Simulation summary

Mg5Zn (R32), (10-10) surface, 7.7 Å film
functional: HISS
work function: 3.66 eV

LuO6SbTi (P312, #149)
functional: r²SCAN
min. optical phonon freq. at Γ (imag. as negative): 102.1 cm-1
one-third of the trace of the high-frequency dielectric tensor: 4.418
long-wavelength refractive index n_∞ averaged over polarisation directions: 2.102
extraordinary minus ordinary refractive index: -0.217

FeNb3Se6 (P6322)
functional: r²SCAN
atomic volume: 20.4 Å3/atom

Ba4F4FeGa2S6 (Pnma, #62)
functional: r²SCAN
electric field gradient V_zz at Fe: 17.2 ×10²¹ V/m²
Fe quadrupolar asymmetry parameter η_Q: 0.18

CsAlSi3O8 (P-1)
functional: r²SCAN
density-of-states mass of conduction electrons: 0.48 m_0
300 K effective density of conduction-band states N_C: 8.3e+18 per cm³
energy difference between the first and second conduction bands: 1.80 eV
effective mass (holes): 16 m_0
m*_DOS,h: 13 m_0
VB effective density of states at 300 K: 1.2e+21 per cm³

La6SSb3Se2 (C2/m, #12)
functional: r²SCAN
mean density of states in a window of roughly ±0.4 eV centred on E_F: 0.452 states/eV per atom
frequency of the highest optical mode at Γ in the computed cell: 194.2 cm-1
ΔE_mix vs. P4/mmm La2SbSe and P4/mmm La2SbS: -0.924 meV atom⁻¹

CeI6Na2Tl (R3, #146)
functional: r²SCAN+U
formation energy from the elements: -1.42 eV/atom

FrAmPo2 (R-3m)
functional: HSE
calculated E_gap: 0.00 eV